{"formula": "W3Ba2O10", "sg": "C2/m, #12", "case": "(100) surface plane, terminated by half a plane of O over O, from the bulk band edges", "xc": "r²SCAN+U", "surface ionisation energy [eV]": 4.59}
{"formula": "Ti3TaC4", "sg": "Pm-3m", "xc": "r2SCAN meta-GGA", "r2SCAN square-wire resistivity ρ (w = 8 nm, T = 300 K) [micro-ohm cm]": 20.8}
{"formula": "ZnPtYLa", "sg": "Amm2, #38", "xc": "PET-MAD-S 1.6 (machine-learned potential)", "remark": "without LO-TO splitting", "highest optical phonon frequency at Γ [1/cm]": 164}
{"formula": "InAlWO6", "sg": "P-31c", "case": "+2% biaxial strain in the (0001) plane", "xc": "r²SCAN+D3(BJ)-ATM", "lowest zone-centre optic mode frequency (negative when imaginary) [1/cm]": 104.6, "average ε_∞": 4.680, "static refractive index n(0) averaged over directions": 2.163, "Δn (n_e − n_o)": -0.139}
{"formula": "BeMgS2", "sg": "Cm, #8", "case": "temp. 300 K", "xc": "r2SCAN meta-GGA", "a-axis lattice thermal conductivity [W/mK]": 18, "lattice thermal conductivity κ_l in the b direction [W/mK]": 26, "phonon thermal conductivity parallel to c [W/mK]": 21}
{"formula": "TiRuRh2", "sg": "P4/mmm", "xc": "r2SCAN meta-GGA", "R at λ = 450 nm [%]": 68, "R at λ = 550 nm [%]": 66, "R at λ = 633 nm [%]": 64, "R at λ = 650 nm [%]": 63}
{"formula": "SnLiAs", "sg": "R-3m, #166", "case": "(10-11) surface plane, 14.4 Å slab", "xc": "HSE03", "computed band gap [eV]": 0.61}
{"formula": "RaHfSi3O9", "sg": "P-6c2", "xc": "r2SCAN meta-GGA", "computed direct gap E_g^dir [eV]": 5.33, "computed E_g (with SOC) [eV]": 5.17}
{"formula": "RhCaSr2Ba", "sg": "P4/mmm, #123", "xc": "r2SCAN meta-GGA", "R at λ = 450 nm [%]": 55, "R at λ = 550 nm [%]": 46, "R at λ = 633 nm [%]": 46, "R at λ = 650 nm [%]": 46}
{"formula": "CdFeSn", "sg": "P4/nmm", "xc": "HSE06 hybrid DFT", "computed band gap [eV]": 0.00}
{"formula": "WSe2", "sg": "P63/mmc", "case": "Ti migration by the interstitial mechanism, bulk 2H, charge +1, unpaired electrons: 3", "xc": "r2SCAN meta-GGA", "migration energy in the (0 0 1) plane [eV]": 0.83}
{"formula": "C3H7N9O", "sg": "P21/c", "xc": "HSE06 hybrid DFT", "computed direct gap E_g^dir [eV]": 4.19, "computed E_g (with SOC) [eV]": 4.16}
{"formula": "La6Ge2PTe3", "sg": "C2/m, #12", "xc": "r²SCAN+rVV10", "E_F-referenced center of mass of the occupied Ge 4p partial DOS [eV]": -1.21, "P 3p orbital occupancy per atom": 3.9, "E_F-referenced center of mass of the occupied P 3p partial DOS [eV]": -2.46, "Te 5s orbital occupancy per atom": 1.6, "E_F-referenced center of mass of the occupied Te 5s partial DOS [eV]": -11.66, "Te 5p orbital occupancy per atom": 4.4}
{"formula": "CsCl4", "sg": "P21/c", "xc": "r²SCAN+rVV10", "incompressibility [GPa]": 12}
{"formula": "Ru6CoSi", "sg": "P4/mmm, #123", "case": "(113) surface plane", "xc": "r2SCAN meta-GGA", "specific surface energy [J m⁻²]": 2.33}
{"formula": "kotulskite (palladium monotelluride)", "case": "temp. 300 K", "xc": "r2SCAN meta-GGA", "frequency ω at which the normalized cumulative κ_L reaches 50% [1/cm]": 46, "frequency ω at which the normalized cumulative κ_L reaches 90% [1/cm]": 102}